Computed values

[r2SCAN] Sr2YAsO6 [R-3, #148], neutral Li_{i} defect, 30-atom supercell, elemental reference states: formation enthalpy = 2.3 eV
[r2SCAN] WPdNi6 [P4/mmm], neutral W vacancy, 32-atom cell, from the pure elements (remark: doubtful: the reference from which the result counts may be unsound): formation enthalpy = 2.1 eV
[PBEsol] CaPb4S5 [I4/m, #87], neutral Pb_{i} defect, 30-atom supercell, elemental reference states: formation enthalpy = 3.2 eV
[r2SCAN+SOC] La2Ru3RhGe4 [P-4m2, #115], neutral V_{Ge} defect (next to 1 Ge, 2 Rh and 2 Ru), 30-atom supercell, elemental reference states (remark: doubtful: it includes the strain energy of another functional's geometry): formation enthalpy = 3.8 eV
[HSE06+D3] WMoS4 [Pm], neutral S vacancy, S-rich: formation enthalpy = 3.4 eV
[r2SCAN+D4] CaH2F4 [Fddd], neutral F vacancy, 28-atom cell, from the pure elements (remark: doubtful: it includes the strain energy of another functional's geometry): formation enthalpy = 6.6 eV
[r2SCAN] iridarsenite (IrAs2), neutral V_{Ir} defect, Ir-rich: formation enthalpy = 4.5 eV
[LDA] MoCrC [P3m1, #156], neutral Cr_{Mo} defect, 27-atom supercell, elemental reference states (remark: doubtful: it includes the strain energy of another functional's geometry): formation enthalpy = 0.3 eV
[PET-OMat-S (machine-learned potential)] In2GeSiO7 [Cm, #8], neutral V_{Ge} defect, 44-atom supercell, elemental reference states: formation enthalpy = 11.4 eV
[PBEsol] Ca3Pt2Ge3 [P21/m, #11], neutral Pt_{i} defect, 32-atom supercell, elemental reference states: formation enthalpy = 0.4 eV
[r2SCAN] δ-Pd2Al3, neutral V_{Pd} defect, Pd-rich: formation enthalpy = 2.8 eV
[r2SCAN] LaCo4B [P6/mmm, #191], neutral V_{La} defect, 1a position, fractional coordinates 0, 0, 0, lanthanum-rich environment: formation enthalpy = 2.4 eV
[r2SCAN] AgCd2GaS4 [I-42m], neutral Ag vacancy, Ag-rich: formation enthalpy = 1.3 eV
[r2SCAN+SOC] WPt14Pd [P4/mmm, #123], neutral V_{Pt} defect (site 5 of 5), 32-atom supercell, elemental reference states (remark: doubtful: it includes the strain energy of another functional's geometry): formation enthalpy = 1.1 eV
[rVV10] NbVCo2Ge2 [Pm], neutral V-on-Nb antisite (site 4 of 4), 48-atom cell, from the pure elements (remark: doubtful: it includes the strain energy of another functional's geometry): formation enthalpy = 0.0 eV
[PET-OMat-S (machine-learned potential)] Y3Ni2Zn [P4/mmm, #123], neutral H_{i} defect, 24-atom supercell, elemental reference states: formation enthalpy = -0.4 eV